First-principles data

W2RuB2 (space group P4/mnc) by r²SCAN → computed energy gap 0.00 eV
SrPdAl11 (space group C2/m) by r²SCAN → nearest-neighbour spacing d(Al–Al) 2.61 Å, shortest Pd–Al distance 2.61 Å, shortest Sr–Al distance 3.35 Å
HfSn3SSe7 (space group P3m1) by SevenNet-l3i5+D3(BJ) (machine-learned potential) → formation enthalpy -0.63 eV/atom
film of Os(10-11) on Cu(110), lattice match 3 by r2SCAN+rVV10 → ideal work of separation (W_sep) 4.11 J m⁻², closest atomic contact across the interface 2.39 Å, contact potential difference Φ(film) − Φ(substrate) 0.837 eV
SrCs3SiS4I (space group P21/c) by DD-RSH-CAM with spin-orbit coupling → computed energy gap 5.39 eV
RbNa2CrO4 (space group P21/m) by HSE06, on the structure from r2SCAN+U, of the electrons alone, at long wavelengths → refractive index 1.645, birefringence 0.032
Hg2NpO4 (space group C2/c) by HSE → computed minimum direct band gap 2.31 eV
Fr2NH5 (space group Cm) by r²SCAN → ΔE(VB1–VB2) 0.31 eV
Mg (space group Im-3m), (110) surface, ending in Mg over Mg by r²SCAN → direction-averaged surface stress (tensile positive) 1.2 N/m
AlCo2Y2 (space group Immm) by r²SCAN → ρλ product along the least favorable axis 32.1 ×10⁻¹⁶ Ω m², spin polarization of the current 48 %
BiScS3 (space group P21/m), Pb on Bi's site, in the growth that favours it most by r2SCAN+rVV10 with HSE06 band edges (remark: further charges may be stable) → formation energy (charge +2, Fermi level at VBM) 0.90 eV, formation energy (charge +1, Fermi level at VBM) 0.97 eV, formation energy (charge 0, Fermi level at VBM) 0.87 eV, formation energy (charge -1, Fermi level at VBM) 1.13 eV
Co8MnMg3 (space group R3m) by r²SCAN → ρλ product along the least favorable axis 12.5 ×10⁻¹⁶ Ω m², spin polarization of the current 63 %
BaGeSiS4 (space group P21/m), K on Ba's site by r2SCAN+rVV10 with HSE06 band edges (remark: further charges may be stable) → unpaired electron count at charge 0 1, unpaired electron count at charge -1 0.00
Zn4MgGe (space group F-43m) by r²SCAN → Mg-site Vzz 0.00 ×10²¹ V/m², Zn-site Vzz -2.59 ×10²¹ V/m², quadrupole asymmetry parameter for zinc 0.00, absolute value of eQV_zz/h at the zinc nucleus 7.64 MHz, highest nuclear quadrupole resonance frequency of zinc 2.29 MHz, Ge-site Vzz 0.00 ×10²¹ V/m²
Sn4Ag3Co5Zr4 (space group P-43m) by HSE → average DOS within approximately ±0.4 eV of the Fermi level 0.322 states/eV per atom, spin polarization ratio near the Fermi energy -12.40 %, maximum atom-resolved spin moment 1.940 μB
Pd2SmGe2 (space group I4/mmm) by r²SCAN → electron-phonon resistivity at 300 K 20.0 micro-ohm cm
LaSb3S6 (space group P21/m) by r2SCAN+rVV10 → band gap pressure coefficient -93.0 meV/GPa, computed change in band gap per unit volumetric strain 2.81 eV, computed direct band gap deformation potential ∂Eg,dir/∂ln V 2.04 eV, modulus of hydrostatic compression 30.3 GPa
Rb6AlAs3 (space group P21/m) by r2SCAN+rVV10 → Rb 4p orbital occupancy per atom 6.0, barycentre of the filled part of the Rb 4p band referenced to the valence band edge Ev -12.43 eV, Al 3p orbital occupancy per atom 2.0, As 4s orbital occupancy per atom 1.7, barycentre of the filled part of the As 4s band referenced to the valence band edge Ev -9.41 eV, As 4p orbital occupancy per atom 4.6
P-4m2 InGaP2(112) [zincblende (110)] on I-42d CuGaSe2(110), fit 2 by r2SCAN+rVV10 (remark: not checked against measurements) → hole barrier from the film into the substrate -0.38 eV, electron barrier from the substrate into the film 0.43 eV
Rh2FeMg (space group P4/mmm) by r²SCAN → shear modulus G 84.3 GPa, modulus of elasticity in tension 215 GPa, Poisson ratio 0.28, density 8.45 g/cm^3, modulus of hydrostatic compression 161 GPa, universal anisotropy 0.20
AlGaBa (space group P-6m2) by r²SCAN → logarithmic derivative of the magnetic moment with respect to volume -2.07, modulus of hydrostatic compression 39.0 GPa
Si0.867Ir0.133C (space group F-43m), configurationally random alloy by r²SCAN → heat of mixing 149.1 meV per atom, Ω (regular solution model) 2.581 eV per shared site, density 4.82 g/cm^3, excess volume relative to Vegard's law 1.0 %
In2ScSe4 (space group R-3m) by r2SCAN+rVV10 → mean Bader atomic volume of scandium 11.5 Å^3, mean Bader atomic volume of indium 22.0 Å^3, mean Bader atomic volume of selenium 34.0 Å^3
TiInTe2 (space group P4/mmm) by HSE (remark: doubtful: it includes the strain energy of another functional's geometry) → formation enthalpy -0.53 eV/atom